Calculated properties

Calculations on Na3PO4 in P-43m with r2SCAN yield a magnetic moment of 0.00 μB per formula unit.

Calculations on Na2Li2NpO5 in Cm with HSE06 (remark: another spin order may be lower) yield a magnetic moment of 1.0 μB per formula unit.

Calculations on Dy5Tl4 in P6_3/mcm with r2SCAN (remark: 4f moments left out) yield a magnetic moment of 0.00 μB per formula unit.

With r²SCAN+rVV10, we obtain for Bi2O5Ta in P2_1/c a magnetic moment of 0.00 μB per formula unit.

Calculations on LiGaSe2 in Pmc21 with r²SCAN+rVV10 yield a magnetic moment of 0.00 μB per formula unit.

Calculations on CrMnAs in P-62m with r2SCAN yield a magnetic moment of 0.05 μB per formula unit.

With r2SCAN, we obtain for Co3Ni in I4/mmm a magnetic moment of 6.23 μB per formula unit.

With PBEsol, we obtain for Ba2NiP2 in I4/mmm (remark: another spin order may be lower) a magnetic moment of 0.86 μB per formula unit.

Calculations on GaO4Ru in P2_1/c with PBEsol (remark: other calculations of this phase find no net moment) yield a magnetic moment of 0.64 μB per formula unit.

With r2SCAN, we obtain for Gd2Cr2C3 in C2/m a magnetic moment of 12.57 μB per formula unit.

Calculations on FeTi4Zn3 in P4/mmm with r2SCAN yield a magnetic moment of 0.00 μB per formula unit.

With HSE06, we obtain for FeIrZn6 in Pmm2 (remark: not the ground state) a magnetic moment of 2.71 μB per formula unit.

Calculations on AgAsSe in P-3m1 with r²SCAN+rVV10 yield a magnetic moment of 0.00 μB per formula unit.

With r2SCAN, we obtain for PbPdRh in Pnma a magnetic moment of 0.00 μB per formula unit.

Calculations on Hg3STe2 in Imm2 with r²SCAN+rVV10 yield a magnetic moment of 0.00 μB per formula unit.

With r²SCAN+rVV10, we obtain for P3RbSi11 in P2/m a magnetic moment of 0.00 μB per formula unit.

With PBEsol+SOC, we obtain for MnPd3 in R-3m (remark: another spin order may be lower) a magnetic moment of 4.47 μB per formula unit.

With PBE, we obtain for CsAlSbCl7 in P3m1 a magnetic moment of 0.00 μB per formula unit.

With r²SCAN+U, we obtain for F4O2PuTl2 in C2/m a magnetic moment of 2.00 μB per formula unit.

With r2SCAN, we obtain for Co4PtRh in C2 a magnetic moment of 9.03 μB per formula unit.

With r2SCAN, we obtain for NaSr4GdYAl(BO3)6 in P1 (remark: the magnetic order is undecided) a magnetic moment of 7.00 μB per formula unit.

With r2SCAN, we obtain for GdI4Na in P2/c a magnetic moment of 0.00 μB per formula unit.

With r²SCAN+rVV10, we obtain for Au4Rb3 in R-3m a magnetic moment of 0.00 μB per formula unit.

Calculations on Fe2SeTe in P-3m1 with PW91 (remark: another spin order may be lower) yield a magnetic moment of 5.50 μB per formula unit.